| formula | symmetry | method | result |
|---|---|---|---|
| Hf4C3O | Pm-3m | DFT-r2SCAN | volume of the unit cell 97.92 Å³; number of formula units Z 1; volume per atom 12.24 Å³ |
| NiWO4 | P2/c | DFT (LDA) | unit cell volume (Z = 2) 119.7 Å³ |
| SnAsO4 | I-4m2 | optB88-vdW | volume of the conventional unit cell 166.5 Å³; number of formula units Z 2; volume per atom 13.88 Å³ |
| Li13P4N10Cl3 | Fm-3m | DFT-r2SCAN | unit cell volume (240 atoms) 2657 Å³; volume per atom 11.07 Å³ |
| La5Zn2Sn5 | C2/m | DFT-r2SCAN | unit-cell volume (24 atoms) 704.4 Å³; volume per atom 29.35 Å³ |
| Al2NP | P-6m2 | PBE+D3(BJ) | conventional cell volume (4 atoms) 76.92 Å³ |
| PtPdAgIn | Cmm2 | PET-MAD-S 1.6 (machine-learned potential) | volume of the conventional unit cell 134.9 Å³; number of formula units Z 2 |
| K2BiSbO4 | C2 | DFT-PBEsol | volume of the unit cell (16 atoms) 297.7 Å³ |
| Pt2Ni2GeSi3 | Pm | PET-OMat-S (machine-learned potential) | volume of the conventional unit cell (8 atoms) 112.5 Å³; volume per atom 14.06 Å³ |
| V2SbS | R3m | r²SCAN+rVV10 | volume of the unit cell (hexagonal axes, 12 atoms) 193.7 Å³ |
| KMnF2Cl2 | P4/mmm | DFT-r2SCAN | unit cell volume 120.5 Å³; number of formula units Z 1 |
| AgBa2Fe2N3 | Cc | DFT-HSE06 | volume of the unit cell 586.3 Å³; number of atoms in the cell 32 |
| K2Na2Cu4Te3Se | Cm | DFT-r2SCAN | unit-cell volume (24 atoms) 602.6 Å³ |
| CsRbBr2F2 | Cmcm | SevenNet-l3i5 (machine-learned potential) | volume of the conventional unit cell 739.3 Å³; number of formula units Z 4 |
| NiNbVO6 | P1 | DFT-r2SCAN | conventional cell volume (Z = 1) 102.5 Å³; volume per atom 11.39 Å³ |
| Mg4RhAg | P4/mmm | HSE12s | conventional cell volume (6 atoms) 108.9 Å³ |
| LaPdSi | P-6m2 | BEEF-vdW | unit cell volume 67.98 Å³; number of atoms in the cell 3 |
| In4GaNAs4 | Imm2 | DFT-PBEsol | unit cell volume 480.4 Å³; number of formula units Z 2 |
| Na2MnO2 | C2/c | r²SCAN+U | unit cell volume 797.4 Å³; number of formula units Z 12 |
| Pb3HfZrO7 | I4mm | MACE-MPA-0 (machine-learned potential) | volume of the unit cell 377.7 Å³; number of formula units Z 2 |
| NaHSe | P4mm | PET-OMAD-S+D3(BJ) (machine-learned potential) | volume of the unit cell 66.17 Å³; number of formula units Z 1 |
| Li2AlGaTe4 | I-4 | DFT-PBEsol | unit cell volume (16 atoms) 471.2 Å³ |
| PrYTe2 | R-3m | r²SCAN+rVV10 | cell volume V (hexagonal axes, Z = 3) 367.9 Å³; volume per atom 30.66 Å³ |
| Li2Si5O11 | Aem2 | r²SCAN+rVV10 | cell volume 886.3 Å³; number of formula units Z 4 |
| pyrochlore Os2Hg2O7 | - | DFT-PBE | unit cell volume (Z = 8) 1114 Å³ |
| Nb4P2S21 | C2 | r²SCAN+rVV10 | volume of the conventional unit cell (108 atoms) 2490 Å³; volume per atom 23.06 Å³ |
| NbNi | P4/mmm | SOGGA11 | cell volume V 29.11 Å³; number of formula units Z 1 |
| cubic SrTiO3 | Pm-3m | DFT-r2SCAN | unit cell volume (Z = 1) 59.65 Å³ |
| LaHf4Mo2 | Pm | DFT-r2SCAN | cell volume V 1740 Å³; number of formula units Z 11 |
| Ca3LaGaSb4 | R3c | DFT-r2SCAN | volume of the conventional unit cell (hexagonal axes, 216 atoms) 6798 Å³ |
| ZnH2 | P42/mnm | MACE-MPA-0 (machine-learned potential) | volume of the unit cell (6 atoms) 53.14 Å³; volume per atom 8.857 Å³ |
| RhVO4 | I41md | DFT-r2SCAN | volume of the conventional unit cell 242.9 Å³; number of atoms in the cell 24 |